First-principles data

When Mg<sub>4</sub>ZrTi<sub>3</sub>O<sub>12</sub> in No. 2 is calculated with DFT (PBEsol), the cell volume V is 203.8 Å³ and the number of atoms in the cell is 20.

When ZrGaAl<sub>2</sub> in No. 69 is calculated with DFT (PBEsol), the unit-cell volume is 275.4 Å³, the number of formula units Z is 4 and the volume per atom is 17.21 Å³.

We ran DFT-LDA on CuSn2CdO4 in Pm and found that its volume of the conventional unit cell (8 atoms) is 129.2 Å³.

We ran r2SCAN meta-GGA on Cs<sub>2</sub>NaTlF<sub>6</sub> in No. 225 and found that its unit-cell volume is 727.2 Å³ and its number of atoms in the cell is 40.

We ran SG4 on Be3Hg5S7Se in P3m1 and found that its volume of the unit cell is 338.4 Å³ and its number of formula units Z is 1.

When Zn3Ga3Al in P63/m is calculated with r2SCAN meta-GGA, the unit cell volume (14 atoms) is 226.1 Å³ and the volume per atom is 16.15 Å³.

When Ba<sub>2</sub>HfO<sub>4</sub> in No. 139 is calculated with r2SCAN meta-GGA, the cell volume V is 233.9 Å³, the number of formula units Z is 2 and the volume per atom is 16.71 Å³.

When MgLaAgGe<sub>2</sub> in No. 22 is calculated with HISS+SOC, the unit-cell volume is 428.6 Å³, the number of formula units Z is 4 and the volume per atom is 21.43 Å³.

When BeZn<sub>4</sub>S<sub>5</sub> in No. 119 is calculated with DFT (PBEsol), the unit cell volume is 362.9 Å³, the number of atoms in the cell is 20 and the volume per atom is 18.15 Å³.

We ran r²SCAN+rVV10 on UCo3Si2 in C2/m and found that its volume of the conventional unit cell (36 atoms) is 482.8 Å³.

We ran r2SCAN meta-GGA on TlAlPAs in No. 25 and found that its unit cell volume (4 atoms) is 99.90 Å³ and its volume per atom is 24.97 Å³.

We ran DFT (PBE) on Ca<sub>5</sub>I<sub>2</sub>O<sub>12</sub> in No. 1 and found that its unit cell volume is 265.2 Å³, its number of atoms in the cell is 19 and its volume per atom is 13.96 Å³.

We ran r2SCAN meta-GGA on Zr<sub>6</sub>Cu<sub>7</sub>Zn<sub>16</sub> in No. 225 and found that its volume of the unit cell (Z = 4) is 1726 Å³.

We ran SevenNet-0 (machine-learned potential) on Hg<sub>2</sub>SnGeSb<sub>4</sub> in No. 82 and found that its conventional cell volume (16 atoms) is 558.4 Å³.

We ran r2SCAN meta-GGA on Cu<sub>3</sub>Ga<sub>4</sub>PS<sub>6</sub> in No. 146 and found that its unit-cell volume (hexagonal axes, Z = 3) is 791.3 Å³.

We ran DFT (PBE) on In<sub>2</sub>Te<sub>5</sub> in No. 87 and found that its unit cell volume is 514.4 Å³ and its number of atoms in the cell is 14.